DFT results

* HfCu₂Cs₂Te₄ (space group C222): r2SCAN+rVV10 electric field gradient Vzz at Cs -4.66 ×10²¹ V/m², EFG asymmetry parameter η at the Cs site 0.03, Cs quadrupolar coupling constant CQ (absolute value) 0.386 MHz, highest-frequency Cs NQR line 0.083 MHz, electric field gradient Vzz at Hf 5.89 ×10²¹ V/m², EFG asymmetry parameter η at the Hf site 0.01
* RuScGe (space group Pnma): r2SCAN meta-GGA electric field gradient Vzz at Sc -1.68 ×10²¹ V/m², EFG asymmetry parameter η at the Sc site 0.27, Sc quadrupolar coupling constant CQ (absolute value) 8.96 MHz, highest-frequency Sc NQR line 1.91 MHz, electric field gradient Vzz at Ru 3.39 ×10²¹ V/m², EFG asymmetry parameter η at the Ru site 0.31
* ZnIrMgSi (space group P6₃mc): r2SCAN meta-GGA electric field gradient Vzz at Mg -0.65 ×10²¹ V/m², EFG asymmetry parameter η at the Mg site 0.00, Mg quadrupolar coupling constant CQ (absolute value) 3.14 MHz, highest-frequency Mg NQR line 0.943 MHz, electric field gradient Vzz at Zn -2.12 ×10²¹ V/m², EFG asymmetry parameter η at the Zn site 0.00
* Ga₂AuPd (space group C2/m): r2SCAN meta-GGA electric field gradient Vzz at Pd -9.10 ×10²¹ V/m², EFG asymmetry parameter η at the Pd site 0.60, Pd quadrupolar coupling constant CQ (absolute value) 145 MHz, highest-frequency Pd NQR line 41.1 MHz, electric field gradient Vzz at Ga -5.25 ×10²¹ V/m², EFG asymmetry parameter η at the Ga site 0.10
* Ni3PdTe8 (space group C2/m): r2SCAN+rVV10 electric field gradient Vzz at Pd 1.85 ×10²¹ V/m², EFG asymmetry parameter η at the Pd site 0.05, Pd quadrupolar coupling constant CQ (absolute value) 29.5 MHz, highest-frequency Pd NQR line 8.83 MHz
* C₁₆H₂₆Cl₂N₂O₁₆ (space group P-1): r2SCAN+rVV10 electric field gradient Vzz at N -3.59 ×10²¹ V/m², EFG asymmetry parameter η at the N site 0.19, N quadrupolar coupling constant CQ (absolute value) 1.77 MHz, highest-frequency N NQR line 1.41 MHz, electric field gradient Vzz at Cl 0.88 ×10²¹ V/m², EFG asymmetry parameter η at the Cl site 0.98
* MoCuFr₂Cl₆ (space group Fm-3m): r2SCAN+U+rVV10 electric field gradient Vzz at Fr 0.00 ×10²¹ V/m², electric field gradient Vzz at Cu 0.13 ×10²¹ V/m², EFG asymmetry parameter η at the Cu site 0.00, Cu quadrupolar coupling constant CQ (absolute value) 0.693 MHz, highest-frequency Cu NQR line 0.346 MHz, electric field gradient Vzz at Mo 0.00 ×10²¹ V/m²
* Ca₂TeI₂ (space group R-3m): r2SCAN+rVV10 electric field gradient Vzz at Ca 0.082 ×10²¹ V/m², EFG asymmetry parameter η at the Ca site 0.00, Ca quadrupolar coupling constant CQ (absolute value) 0.080 MHz, highest-frequency Ca NQR line 0.017 MHz, electric field gradient Vzz at Te -0.42 ×10²¹ V/m², EFG asymmetry parameter η at the Te site 0.00
* In₂Ti₅Mg (space group Amm2): r2SCAN meta-GGA electric field gradient Vzz at Mg -0.86 ×10²¹ V/m², EFG asymmetry parameter η at the Mg site 0.68, Mg quadrupolar coupling constant CQ (absolute value) 4.15 MHz, highest-frequency Mg NQR line 1.16 MHz
* ordered NaBr₀.₇₅Cl₀.₂₅ (space group Pm-3m): r2SCAN+rVV10 electric field gradient Vzz at Br -0.26 ×10²¹ V/m², EFG asymmetry parameter η at the Br site 0.00, Br quadrupolar coupling constant CQ (absolute value) 1.91 MHz, highest-frequency Br NQR line 0.953 MHz, electric field gradient Vzz at Cl 0.00 ×10²¹ V/m²
* MoV₂Zr (space group Immm): r2SCAN meta-GGA electric field gradient Vzz at Zr -5.59 ×10²¹ V/m², EFG asymmetry parameter η at the Zr site 0.02, Zr quadrupolar coupling constant CQ (absolute value) 23.8 MHz, highest-frequency Zr NQR line 7.14 MHz, electric field gradient Vzz at V 0.47 ×10²¹ V/m², EFG asymmetry parameter η at the V site 0.25
* ZrSc (space group C2/m): r2SCAN meta-GGA electric field gradient Vzz at Sc 2.39 ×10²¹ V/m², EFG asymmetry parameter η at the Sc site 0.89, Sc quadrupolar coupling constant CQ (absolute value) 12.7 MHz, highest-frequency Sc NQR line 2.49 MHz, electric field gradient Vzz at Zr 5.41 ×10²¹ V/m², EFG asymmetry parameter η at the Zr site 0.71